Calculated properties

Within r²SCAN with HSE06 band edges, a magnesium substitutional on aluminum (Mg_{Al}) in alpha-Li5AlO4 (remark: further charges may be stable) is found to have a transition level above valence band (0/-1) of 2.17 eV and a transition level below conduction band (0/-1) of 4.46 eV. A magnesium substitutional on aluminum (Mg_{Al}) in CuAu-I In0.5Al0.5As was studied in HSE06 hybrid DFT, where its transition level above valence band (0/-1) equals 0.04 eV and its transition level below conduction band (0/-1) equals 1.49 eV.